Calculated properties

TaPt2Ni (space group I4/mmm) | TPSS | cell volume: 116.3 Å³ | number of formula units Z: 2
orthorhombic SrGdAgTe2Se (space group Cmcm) | r²SCAN+rVV10 | cell volume: 691.2 Å³ | number of atoms in the cell: 24 | volume per atom: 28.80 Å³
RuCoNi2 (space group R-3m) | GGA-PBEsol | cell volume (hexagonal axes, Z = 3): 135.9 Å³ | volume per atom: 11.33 Å³
tetragonal Zr6Pb2O (space group P4/mnc) | r²SCAN | cell volume: 369.4 Å³ | number of formula units Z: 2
TaCoNiGa (space group F-43m) | MS2 (remark: doubtful: a missing or small moment may come from starting with too little spin, or none) | cell volume: 204.2 Å³ | number of atoms in the cell: 16 | volume per atom: 12.76 Å³
ScPdAs (space group F-43m) | GGA-PBEsol | cell volume (Z = 4): 221.6 Å³
tetragonal RuCu4Al5 (space group P4/m) | OFR2 | cell volume (Z = 1): 128.6 Å³
BaNiS3 (space group P63/mmc) | GGA-PBEsol | cell volume: 204.3 Å³ | number of atoms in the cell: 10 | volume per atom: 20.43 Å³
triclinic Ca4Zn3HgAs4 (space group P1) | GGA-PBEsol | cell volume: 273.5 Å³ | number of formula units Z: 1
tetragonal LiSrH2Br (space group P4/nmm) | r²SCAN | cell volume (10 atoms): 190.6 Å³ | volume per atom: 19.06 Å³
Mg4Pd6SnPb (space group C2/m) | r²SCAN+rVV10 | cell volume (24 atoms): 396.4 Å³
tetragonal AgBiF4 (space group P4/mmm) | CAM-B3LYP | cell volume (6 atoms): 92.48 Å³